{"compound": "Hf4MoC3N2", "space_group": "R-3m, no. 166", "method": "r2SCAN meta-GGA", "R(450 nm) [%]": 33, "R(550 nm) [%]": 37, "R(633 nm) [%]": 59, "R(650 nm) [%]": 61}
{"compound": "Zr2Cu2Zn", "space_group": "P4/mbm, no. 127", "method": "r2SCAN meta-GGA", "bare intraband plasma frequency ħω_p [eV]": 2.99, "unscreened plasma energy (minimum over polarisation directions) [eV]": 2.14, "energy of the lowest plasmon mode [eV]": 7.64, "absorptance averaged over the solar spectrum in the opaque limit [%]": 43, "visible transmittance T_vis at a film thickness of 10 nm [%]": 22, "energy width ΔE of the hyperbolic window [eV]": 0.00}
{"compound": "bismuth oxide", "space_group": "P2_1/c, no. 14", "system": "O(i) center", "method": "r2SCAN with HSE06 band edges", "remark": "further charges may be stable", "(0/2-) defect level above the top of the valence band [eV]": 1.08, "(0/2-) defect level below the bottom of the conduction band [eV]": 2.25}
{"compound": "orthorhombic BaTiO3 (010) on top of tetragonal CuInS2 (110)", "method": "r2SCAN+rVV10 with HSE06 band edges", "valence-band offset (film minus the substrate) [eV]": -2.44, "conduction-band offset (film minus the substrate) [eV]": -0.113}